{"formula": "NiIrSe4", "sg": "P2/m", "xc": "r2SCAN+rVV10", "exfoliation energy (E_exf) [meV/Å^2]": 40.8, "energy of exfoliation [meV atom⁻¹]": 155, "density of states D(E_F) of the free-standing layer [per eV per atom]": 0.45, "work function W of the 2D sheet [eV]": 5.44, "vertical distance between the top and bottom atoms of a layer [Å]": 2.72}
{"formula": "UHf2S6", "sg": "C2/m", "xc": "r2SCAN+rVV10", "exfoliation energy (E_exf) [meV/Å^2]": 16.0, "energy of exfoliation [meV atom⁻¹]": 65, "exfoliation energy for a more favorable stacking order [meV/Å^2]": 17.0, "density of states D(E_F) of the free-standing layer [per eV per atom]": 0.28, "single-layer band overlap [eV]": 0.50}
{"formula": "rhombohedral Sb2Te3", "sg": "R-3m", "xc": "r2SCAN+rVV10", "exfoliation energy (E_exf) [meV/Å^2]": 20.4}
{"formula": "C13H12Cl2N4OPb", "sg": "P-1", "xc": "r2SCAN+rVV10", "exfoliation energy (E_exf) [meV/Å^2]": 21.0, "energy of exfoliation [meV atom⁻¹]": 29, "exfoliation energy without layer relaxation [meV/Å^2]": 27.4}
{"formula": "CsNaO", "sg": "P4/nmm", "xc": "r2SCAN+rVV10", "remark": "The free layer's ionisation energy lies outside the usual range, so it may be wrong", "exfoliation energy (E_exf) [meV/Å^2]": 17.6, "energy of exfoliation [meV atom⁻¹]": 45, "monolayer ionization potential [eV]": 1.57, "single-layer electron affinity [eV]": 0.77}
{"formula": "GeS (germanium monosulfide)", "sg": "P6_3mc", "xc": "optB86b-vdW", "exfoliation energy (E_exf) [meV/Å^2]": 27.7}
{"formula": "CuGaF6", "sg": "C2/m", "xc": "r2SCAN+rVV10", "exfoliation energy (E_exf) [meV/Å^2]": 18.1, "energy of exfoliation [meV atom⁻¹]": 49, "monolayer ionization potential [eV]": 10.42, "single-layer electron affinity [eV]": 8.29}
{"formula": "Sb8O8BrCl3F4", "sg": "P1", "xc": "r2SCAN+rVV10", "exfoliation energy (E_exf) [meV/Å^2]": 15.3}
{"formula": "MnI2 (manganese(II) iodide)", "sg": "P-3m1", "xc": "r2SCAN+U+rVV10", "exfoliation energy (E_exf) [meV/Å^2]": 13.0, "energy of exfoliation [meV atom⁻¹]": 64, "monolayer ionization potential [eV]": 6.16}
{"formula": "LiTi3Cl8", "sg": "Cm", "xc": "r2SCAN+U+rVV10", "exfoliation energy (E_exf) [meV/Å^2]": 12.3, "energy of exfoliation [meV atom⁻¹]": 46, "monolayer ionization potential [eV]": 5.31, "single-layer electron affinity [eV]": 5.08}
{"formula": "C5H4CuN2O4", "sg": "P2_1/c", "xc": "r2SCAN+rVV10", "exfoliation energy (E_exf) [meV/Å^2]": 49.2, "energy of exfoliation [meV atom⁻¹]": 59, "monolayer ionization potential [eV]": 4.21, "single-layer electron affinity [eV]": 3.21}
{"formula": "HoB", "sg": "Cmcm", "xc": "r2SCAN+D4", "exfoliation energy (E_exf) [meV/Å^2]": 109.45}
{"formula": "Ra4UN4", "sg": "C2/m", "xc": "r2SCAN+rVV10", "exfoliation energy (E_exf) [meV/Å^2]": 38.9, "energy of exfoliation [meV atom⁻¹]": 106, "density of states D(E_F) of the free-standing layer [per eV per atom]": 0.37, "work function W of the 2D sheet [eV]": 2.64, "single-layer total magnetization [μB per formula unit]": 1.11}
{"formula": "TlPaI6", "sg": "C2/m", "xc": "r2SCAN+rVV10", "exfoliation energy (E_exf) [meV/Å^2]": 11.8, "energy of exfoliation [meV atom⁻¹]": 88, "monolayer ionization potential [eV]": 6.59}
{"formula": "ZnSb2F8", "sg": "C2/m", "xc": "r2SCAN+rVV10", "exfoliation energy (E_exf) [meV/Å^2]": 23.7, "energy of exfoliation [meV atom⁻¹]": 69, "exfoliation energy without layer relaxation [meV/Å^2]": 29.1, "monolayer ionization potential [eV]": 6.80}
{"formula": "TaO2Br (tantalum dioxybromide)", "sg": "Cmcm", "xc": "r2SCAN+rVV10", "exfoliation energy (E_exf) [meV/Å^2]": 16.0, "energy of exfoliation [meV atom⁻¹]": 28, "monolayer ionization potential [eV]": 7.38}
{"formula": "3R-NbSe2", "sg": "R3m", "xc": "r2SCAN+rVV10", "exfoliation energy (E_exf) [meV/Å^2]": 22.34}
{"formula": "TaHSeS", "sg": "R3m", "xc": "r2SCAN+rVV10", "exfoliation energy (E_exf) [meV/Å^2]": 21.3, "energy of exfoliation [meV atom⁻¹]": 53, "exfoliation energy for a more favorable stacking order [meV/Å^2]": 21.9, "vacuum level difference between the two sides of the monolayer [eV]": 0.53}
{"formula": "KOsOCl4", "sg": "C2/m", "xc": "r2SCAN+rVV10", "exfoliation energy (E_exf) [meV/Å^2]": 14.9, "energy of exfoliation [meV atom⁻¹]": 57, "monolayer ionization potential [eV]": 6.89}
{"formula": "BiV2Te3I", "sg": "P3m1", "xc": "r2SCAN+D4", "exfoliation energy (E_exf) [meV/Å^2]": 13.1}
{"formula": "Ra5Hg3Sb", "sg": "Cmmm", "xc": "r2SCAN+D4", "exfoliation energy (E_exf) [meV/Å^2]": 33.4, "exfoliation energy without dispersion correction [meV/Å^2]": 28.0}
{"formula": "GeSiSe4", "sg": "P-42m", "case": "orbitals: Ge Se Si", "xc": "r2SCAN+rVV10", "exfoliation energy (E_exf) [meV/Å^2]": 16.6, "relative Ge-s weight at the valence band edge of the isolated layer [%]": 0.00, "Ge p-orbital character of the VBM in the freestanding monolayer [%]": 0.00, "relative Se-s weight at the valence band edge of the isolated layer [%]": 0.00, "Se p-orbital character of the VBM in the freestanding monolayer [%]": 99, "relative Si-s weight at the valence band edge of the isolated layer [%]": 0.00}
{"formula": "AuMo6Te6", "sg": "C2/m", "xc": "r2SCAN+rVV10", "exfoliation energy (E_exf) [meV/Å^2]": 21.7, "energy of exfoliation [meV atom⁻¹]": 69, "density of states D(E_F) of the free-standing layer [per eV per atom]": 0.29, "work function W of the 2D sheet [eV]": 4.88, "vertical distance between the top and bottom atoms of a layer [Å]": 6.42}
{"formula": "Cd2ZrF8·6H2O", "sg": "C2/c", "xc": "r2SCAN+rVV10", "exfoliation energy (E_exf) [meV/Å^2]": 43.6, "energy of exfoliation [meV atom⁻¹]": 70, "exfoliation energy without layer relaxation [meV/Å^2]": 56.0, "monolayer ionization potential [eV]": 7.38}
{"formula": "CaSO4·2H2O", "sg": "C2/c", "xc": "r2SCAN+rVV10", "exfoliation energy (E_exf) [meV/Å^2]": 38.6, "energy of exfoliation [meV atom⁻¹]": 51, "exfoliation energy without layer relaxation [meV/Å^2]": 49.2, "monolayer ionization potential [eV]": 7.05, "single-layer electron affinity [eV]": 1.13}
{"formula": "YAt3", "sg": "C2/m", "xc": "r2SCAN+rVV10", "exfoliation energy (E_exf) [meV/Å^2]": 12.3, "energy of exfoliation [meV atom⁻¹]": 77, "exfoliation energy for a more favorable stacking order [meV/Å^2]": 12.9}
{"formula": "Ge3S2Cl2", "sg": "C2/m", "xc": "r2SCAN+rVV10", "exfoliation energy (E_exf) [meV/Å^2]": 24.2, "energy of exfoliation [meV atom⁻¹]": 97, "monolayer ionization potential [eV]": 5.52, "single-layer electron affinity [eV]": 3.71}
{"formula": "Si4TeS3", "sg": "P-1", "xc": "r2SCAN+D4", "exfoliation energy (E_exf) [meV/Å^2]": 33.3, "isolated-layer ionization energy IE (work function if metallic) [eV]": 5.399, "total magnetic moment per area of an isolated single layer [μB per nm²]": 0, "calculated difference between the minimum direct gap and the fundamental band gap of the freestanding monolayer [eV]": 0.05, "calculated ΔE_g (free-standing 1L − bulk) [eV]": 1.59}